Computed values

At the r²SCAN level, La6Pd2C (#14) shows a total magnetic moment per atom of 0.00 μ_B/atom.
According to r²SCAN, Ba2Bi2O5 (#14) has a total magnetic moment per atom of 0.00 μ_B/atom.
At the PBEsol level, the (010) surface of CoMnS3 (P21/m) (6.5 Å film) (remark: doubtful) shows a total magnetic moment per atom of 0.05 μ_B/atom.
According to BLYP, TaCoNiTi (F-43m) has a total magnetic moment per atom of 0.19 μ_B/atom.
According to r²SCAN, CaBi7Ti6O24 (#1) has a total magnetic moment per atom of 0.03 μ_B/atom.
According to r²SCAN, Na2CuAl4Si2 (#139) has a total magnetic moment per atom of 0.00 μ_B/atom.
At the r²SCAN level, CaMnAs2 (#129) shows a total magnetic moment per atom of 0.00 μ_B/atom.
At the r²SCAN level, La2FeIrSi4 (#38) shows a total magnetic moment per atom of 0.00 μ_B/atom.
At the r2SCAN+rVV10 level, a (010)-oriented VW2Si6 surface (#71) (3.9 Å film) shows a total magnetic moment per atom of 0.23 μ_B/atom.
According to r2SCAN+rVV10, LiBa4BiTe3 (Pmmn) has a total magnetic moment per atom of 0.00 μ_B/atom.
At the r²SCAN level, Ti3Mn3Ge2Si (#189) shows a total magnetic moment per atom of 0.85 μ_B/atom.
According to r²SCAN, ordered Sr0.8Ca0.2O (#166) has a total magnetic moment per atom of 0.00 μ_B/atom.
At the r²SCAN level, CoNi4Zn5 (#123) shows a total magnetic moment per atom of 0.14 μ_B/atom.
At the PBEsol level, Co2PdPtMn8 (#12) (remark: doubtful) shows a total magnetic moment per atom of 0.02 μ_B/atom.
At the r²SCAN level, BaLa5Ga3 (#62) shows a total magnetic moment per atom of 0.00 μ_B/atom.
At the r2SCAN+U+rVV10 level, RbBa2Cr2Cl11 (#139) shows a total magnetic moment per atom of 0.00 μ_B/atom.